Calculated properties

r2SCAN+U+rVV10 predicts that CdCl9Cs3Cu2 (C2/m) has a nearest-neighbour Cu–Cl distance of 2.30 angstrom, a nearest-neighbour Cd–Cl distance of 2.46 angstrom and a nearest-neighbour Cs–Cl distance of 3.47 angstrom. r²SCAN predicts that IrRu3V4 (Pmmm) has a net spin moment of 0.53 μB per atom.